Computed values

## scheelite-type rubidium perrhenate, neutral V<sub>O</sub> defect, under oxygen-rich conditions
r2SCAN results
unrelaxed formation energy: 4.68 eV
change of net moment: 0.0 μB

## α-bismuth tetratitanate, neutral V<sub>Bi</sub> defect, under bismuth-rich conditions
r2SCAN results
unrelaxed formation energy: 8.59 eV
change of net moment: 1 μB

## ZnCdTe<sub>2</sub> (R3m), neutral V<sub>Te</sub> defect, Wyckoff position 3a at (0, 0, 0.62), Te-rich limit
r²SCAN+rVV10 results
unrelaxed formation energy: 3.83 eV
change of net moment: 0.0 μB

## tetragonal lead(II) oxide, neutral V<sub>O</sub> defect, under oxygen-rich conditions
r²SCAN+rVV10 results
unrelaxed formation energy: 3.87 eV
change of net moment: 0.0 μB